[r2SCAN] AgBi3S5 [C2/m]: high-frequency relative permittivity = 12.7, refractive index = 3.57, birefringence = 0.485, reflectivity below the band gap = 0.316, electronic polarizability volume = 42.8 Å³ per formula unit, max. polar LO freq. = 309 1/cm
[HSE06] cubic yttria [Ia-3]: high-frequency relative permittivity = 3.54, refractive index = 1.88, birefringence = 0.000, reflectivity below the band gap = 0.094, electronic polarizability volume = 8.17 Å³ per formula unit; vs observed: electronic permittivity 3.72 (square of refractive index), refractive index 1.9 (infrared material)
[r2SCAN and HSE06] 6H-BaTcO3 [P63/mmc]: high-frequency relative permittivity = 6.05, ε_ionic = 13.8, refractive index = 2.46, birefringence = 0.187, reflectivity below the band gap = 0.178, electronic polarizability volume = 10.2 Å³ per formula unit
[HSE06] ZnSn2O5 [Cmcm]: high-frequency relative permittivity = 3.63, refractive index = 1.91, birefringence = 0.046, reflectivity below the band gap = 0.097, electronic polarizability volume = 11.7 Å³ per formula unit
[HSE06] AgAsO2 [C2]: high-frequency relative permittivity = 3.75, refractive index = 1.94, birefringence = 0.091, reflectivity below the band gap = 0.102, electronic polarizability volume = 7.62 Å³ per formula unit
[r2SCAN] barium hydroxystannate (BaSn(OH)6) [P2_1/c]: high-frequency relative permittivity = 2.81, ε_ionic = 6.26, refractive index = 1.68, birefringence = 0.016, reflectivity below the band gap = 0.064, electronic polarizability volume = 13.0 Å³ per formula unit
[r2SCAN+U and HSE06] In2CrF6 [P-1]: high-frequency relative permittivity = 2.80, ε_ionic = 5.75, refractive index = 1.67, birefringence = 0.186, reflectivity below the band gap = 0.064, electronic polarizability volume = 12.3 Å³ per formula unit
[HSE06] MnScAlS4 [Imma]: high-frequency relative permittivity = 5.99, refractive index = 2.45, birefringence = 0.057, reflectivity below the band gap = 0.176, electronic polarizability volume = 20.8 Å³ per formula unit
[r2SCAN] Cs2In2(Te4O10)(TeO3)2 [P-1]: high-frequency relative permittivity = 3.51, ε_ionic = 5.93, refractive index = 1.87, birefringence = 0.188, reflectivity below the band gap = 0.093, electronic polarizability volume = 52.1 Å³ per formula unit
[HSE06] MgPdF6 [R-3]: high-frequency relative permittivity = 2.62, refractive index = 1.62, birefringence = 0.018, reflectivity below the band gap = 0.056, electronic polarizability volume = 8.04 Å³ per formula unit
[r2SCAN] SrIr2P2 [P3221]: high-frequency relative permittivity = 32.7, ε_ionic = 13.0, refractive index = 5.72, birefringence = 0.602, reflectivity below the band gap = 0.493, electronic polarizability volume = 20.3 Å³ per formula unit
[r2SCAN] potassium hexanitroruthenate(II) (K4Ru(NO2)6) [R-3]: high-frequency relative permittivity = 2.64, ε_ionic = 2.89, refractive index = 1.62, birefringence = 0.039, reflectivity below the band gap = 0.057, electronic polarizability volume = 29.8 Å³ per formula unit